ordered CdSe0.75S0.25 [Pmn2_1], S vacancy by DD-RSH-CAM (remark: further charges may be stable) -> trap level E_t − E_v (2+/0) 1.38 eV, trap depth E_c − E_t (2+/0) 0.86 eV
Sc2PtSn [P21/m], (010) surface, 8.8 Å film by HSE (remark: doubtful: it includes the strain energy of another functional's geometry) -> surface energy σ 1.4 J/m²
TaW2Ru [C2/m] by r²SCAN -> D(E) averaged from about 0.2 eV below to about 0.2 eV above E_F 0.698 states/eV per atom, Fermi velocity averaged over the Fermi surface 5.028 10⁵ m/s, Drude ħω_p (rms average over x, y and z) 6.156 eV, (ρλ)_avg over directions 7.986 10⁻¹⁶ Ω m²
C13H6F5N [P-1] by r²SCAN+rVV10 -> atomic volume 10 Å^3/atom